formula	space group	observed	functional	result
Zn2SiSe4	I-4, no. 82	-	r2SCAN+rVV10	mass density 4.93 g/cm³; energy above the lowest-energy combination of other phases 13 meV per atom; cohesive energy per atom 3.39 eV atom⁻¹
RbCa(OH)3	P1, no. 1	-	r2SCAN+rVV10	mass density 2.94 g/cm³; cohesive energy per atom 4.13 eV atom⁻¹
barium pernitride	C2/c, no. 15	-	r2SCAN+rVV10	mass density 5.05 g/cm³; DOS at the Fermi level 0.47 per eV per atom
ZrTcAs	P-62m, no. 189	-	r2SCAN	mass density 8.78 g/cm³; energy above the lowest-energy combination of other phases 11 meV per atom; cohesive energy per atom 5.83 eV atom⁻¹; DOS at the Fermi level 0.62 per eV per atom
Hg2AuNbF6	P312, no. 149	-	vdW-DF3-opt2	mass density 8.40 g/cm³; energy above the lowest-energy combination of other phases 37 meV per atom; DOS at the Fermi level 0.08 per eV per atom
LiMn2Al	F-43m, no. 216	-	r2SCAN	mass density 4.26 g/cm³; cohesive energy per atom 3.08 eV atom⁻¹; DOS at the Fermi level 0.40 per eV per atom
Mn12F23	Imm2	-	r2SCAN+U+rVV10	mass density 3.93 g/cm³
α-selenium dioxide	-	density 4.16 g/cm³ (selenolite, calculated from X-ray cell)	r2SCAN	mass density 4.05 g/cm³; energy above the lowest-energy combination of other phases -206 meV per atom; cohesive energy per atom 3.44 eV atom⁻¹
K2HgSn	Cmcm	-	r2SCAN+rVV10	mass density 4.53 g/cm³; energy above the lowest-energy combination of other phases -10 meV per atom; cohesive energy per atom 1.83 eV atom⁻¹
RhNbO4	Cmmm	-	r2SCAN	mass density 6.45 g/cm³; cohesive energy per atom 5.90 eV atom⁻¹
Ta3Ni4	I4/mmm	-	r2SCAN	mass density 13.49 g/cm³; cohesive energy per atom 6.34 eV atom⁻¹; DOS at the Fermi level 0.47 per eV per atom
Ta3Co	I4/mcm, no. 140	-	PBE	mass density 14.95 g/cm³; energy above the lowest-energy combination of other phases 372 meV per atom; cohesive energy per atom 7.18 eV atom⁻¹; DOS at the Fermi level 1.38 per eV per atom
spinel Tm2CdS4	-	density 5.63 g/cm³ (spinel)	r2SCAN	mass density 5.60 g/cm³; energy above the lowest-energy combination of other phases -19 meV per atom
Sc2OSe2	I4/mmm, no. 139	-	r2SCAN	mass density 3.89 g/cm³; energy above the lowest-energy combination of other phases 251 meV per atom; cohesive energy per atom 5.54 eV atom⁻¹; DOS at the Fermi level 0.07 per eV per atom
GaCrTe3	R3m	-	r2SCAN+rVV10	mass density 5.86 g/cm³; energy above the lowest-energy combination of other phases 8 meV per atom; cohesive energy per atom 3.27 eV atom⁻¹
Cs3PdH4F	P4/mmm, no. 123	-	r2SCAN+rVV10	mass density 4.49 g/cm³; energy above the lowest-energy combination of other phases 5 meV per atom; cohesive energy per atom 2.81 eV atom⁻¹